rhombohedral KHf$_{2}$(AsO$_{4}$)$_{3}$ (space group R-3c) by HSE06 → calculated energy band gap 6.28 eV
La3SeS2 (space group P-3m1) by r2SCAN+rVV10 → volume 26.2 A^3/atom
orthorhombic Sr$_{2}$IrO$_{4}$ (space group Cmce) by r2SCAN → E$_{f}$ -2.19 eV atom⁻¹
tetragonal WFe$_{2}$ (space group I4/mmm), (110) face by r2SCAN → E$_{surf}$ 2.94 J/m^2
In0.1875Al0.3125Ga0.5As/In0.75Al0.25P on AlAs0.625Sb0.375(001) by HSE06 + SOC → ΔE$_{c}$ (In$_{0.75}$Al$_{0.25}$P relative to In$_{0.1875}$Al$_{0.3125}$Ga$_{0.5}$As) 0.162 eV, ΔE$_{v}$ (In$_{0.1875}$Al$_{0.3125}$Ga$_{0.5}$As relative to In$_{0.75}$Al$_{0.25}$P) 0.439 eV, calculated bandgap of In$_{0.1875}$Al$_{0.3125}$Ga$_{0.5}$As 1.224 eV, calculated bandgap of In$_{0.75}$Al$_{0.25}$P 1.825 eV
monoclinic Bi$_{2}$MnSe$_{4}$ (space group C2/m) by r2SCAN+rVV10 → n-type DOS effective mass 0.23 m₀, N$_{c}$ at 300 K 2.8e+18 cm⁻³, CB1–CB2 separation within the CBM spin channel 0.45 eV, hole effective mass 0.70 m₀, hole DOS effective mass 2.8 m₀, VB effective density of states at 300 K 1.1e+20 cm⁻³
LiCaAcSe3 (space group P21/m) by r2SCAN+rVV10 → energy above hull (E$_{hull}$) 41 meV atom⁻¹, E$_{coh}$ 4.72 eV atom⁻¹, ρ$_{calc}$ 5.30 g/cc, SOC-corrected formation energy -2.083 eV atom⁻¹
rhombohedral CuAl$_{2}$Cr$_{3}$S$_{8}$ (space group R3m) by r2SCAN → net magnetic moment μ 0.00 Bohr magnetons per atom
hexagonal Ga$_{3}$AlSe$_{4}$ (space group P6$_{3}$mc) by r2SCAN+rVV10 and r2SCAN → highest longitudinal piezoelectric constant e 0.07 C/m², max. longitudinal piezo coefficient d 2.2 pC/N, max. shear d coefficient 2.0 pC/N, abs(d$_{h}$) 1.5 pC/N, longitudinal g$_{max}$ 43.4 mV m/N, (k_t²)_max 0.3 %
orthorhombic Y$_{3}$RuRh$_{2}$ (space group Cmmm) by r2SCAN → elastic stiffness constant C$_{44}$ 40.1 GPa, elastic stiffness constant C$_{55}$ 40.1 GPa, elastic stiffness constant C$_{66}$ 59.8 GPa
trigonal Mg$_{5}$MnSb$_{4}$ (space group P3m1) by r2SCAN+rVV10 → energy above hull (E$_{hull}$) 27 meV atom⁻¹, E$_{coh}$ 2.79 eV atom⁻¹, ρ$_{calc}$ 4.33 g/cc, SOC-corrected formation energy -0.416 eV atom⁻¹
orthorhombic NaLiZnF$_{4}$ (space group Cmcm) by HSE06 → calculated energy band gap 7.32 eV
rhombohedral K$_{3}$Tl$_{5}$Br$_{8}$ (space group R-3m) by r2SCAN+rVV10 → average Bader charge of K 0.84 e, average Bader charge of Tl 0.67 e, average Bader charge of Br -0.73 e
MgSeO3·2H2O (space group P21/c), at 300 K by r2SCAN → median group velocity of heat-carrying phonons 2.8 km s⁻¹
Ca2V2O7 (space group C2/m), F on O's site, site 4i at 0.39 0 0.71 by r2SCAN with HSE06 band edges (remark: further charges may be stable) → E(0/1+) - E$_{VBM}$ 3.10 eV, donor ionization energy (0/1+) 1.68 eV
InSb-I by revPBE → zone-centre transverse optical phonon frequency 160 1/cm [lab value: zone-centre TO phonon = 185 cm⁻¹ (cubic)]
trigonal CaAg$_{5}$SbO$_{6}$ (space group P-31c) by r2SCAN → optical dielectric constant 6.05, vibrational part of the static dielectric constant 5.16, refractive index 2.46, birefringence magnitude 0.045, sub-bandgap reflectance 0.178, optical polarizability 28.0 Å³ per formula unit
tetragonal Ca$_{2}$Au$_{4}$ZnGa$_{3}$ (space group P-4m2) by r2SCAN → Au 5d electron count per atom (filled states) 9.6, normalized first moment of the occupied Au 5d projected density of states about E$_{F}$ -5.13 eV, Zn 3d electron count per atom (filled states) 10, normalized first moment of the occupied Zn 3d projected density of states about E$_{F}$ -7.54 eV, Ga 4s electron count per atom (filled states) 1.5, normalized first moment of the occupied Ga 4s projected density of states about E$_{F}$ -6.53 eV
rhombohedral Ga$_{6}$Al$_{2}$P$_{5}$Sb$_{3}$ (space group R3m), S dopant on a P site (site 1 of 5), 20% S-doped by HSE06 → calculated gap between the highest occupied and lowest unoccupied levels 0.000 eV
monoclinic FrAg$_{2}$AuS$_{2}$ (space group C2/m) by r2SCAN+rVV10 shifted to the HSE06 gap → long-wavelength refractive index 2.30, optical dielectric constant 5.30, RI at 589 nm 2.46, long-wavelength birefringence 0.224, birefringence (λ = 589 nm) 0.320, constringence 9.5
orthorhombic Sr$_{4}$RhTaO$_{8}$ (space group Cmmm), vacant Sr site, Wyckoff 4j, x = 0, y = 0.15, z = 0.5 by r2SCAN with HSE06 band edges (remark: further charges may be stable) → number of unpaired electrons in the -1 charge state 1, number of unpaired electrons in the -2 charge state 0.00
rhombohedral Y$_{2}$PtSe (space group R-3m) by r2SCAN → reflectance trough wavelength 470 nm, dip reflectance 20 %
tetragonal HoMn$_{2}$Ge$_{2}$ (space group I4/mmm) by r2SCAN → N_5d(E$_{F}$) of Ho in states/(eV·Ho atom) 0.64, N_3d(E$_{F}$) of Mn in states/(eV·Mn atom) 0.62, N_4s(E$_{F}$) of Ge in states/(eV·Ge atom) 0.029, N_4p(E$_{F}$) of Ge in states/(eV·Ge atom) 0.18
orthorhombic C$_{12}$H$_{8}$Br$_{2}$N$_{4}$Ni (space group Pnnm) by r2SCAN+rVV10 → ρ$_{calc}$ 2.03 g/cc